Simulation summary

Compound	Space group	Theory	Result
Sr2La2CuAgO8	Amm2	MACE-MPA-0 (machine-learned potential)	unit cell volume 398.7 Å³; number of atoms in the cell 28
C₄Hf₄Zr	No. 2	r2SCAN meta-GGA	unit cell volume (18 atoms) 252.0 Å³
B19′ CuZr martensite	-	r2SCAN meta-GGA	unit cell volume (4 atoms) 69.72 Å³; volume per atom 17.43 Å³
Li₄S₄Ti	No. 121	DFT (PBEsol)	unit cell volume 363.0 Å³; number of formula units Z 2